Simulation summary

Compound & Symmetry & Method & Result \\
\hline
Pd2 Rh2 Ru1 & P-3m1, No. 164 & DFT-r2SCAN & field gradient Vzz (Ru) 1.29 ×10²¹ V/m²; field gradient's asymmetry (Ru) 0.00; quadrupole coupling size (Ru) 14.3 MHz; highest NQR line (Ru) 4.29 MHz; field gradient Vzz (Rh) 1.57 ×10²¹ V/m²; field gradient's asymmetry (Rh) 0.00 \\
Ag1 Pd3 Ti8 & P4/mmm, No. 123 & DFT-r2SCAN & field gradient Vzz (Ag) -7.29 ×10²¹ V/m²; field gradient's asymmetry (Ag) 0.00 \\
C1 Cl8 Sc5 & C2/m, No. 12 & DFT-r2SCAN & field gradient Vzz (C) -0.50 ×10²¹ V/m²; field gradient's asymmetry (C) 0.08 \\
Ag1 C2 Cs1 & P4$_2$/mmc, No. 131 & DFT-r2SCAN & field gradient Vzz (C) -4.80 ×10²¹ V/m²; field gradient's asymmetry (C) 0.02 \\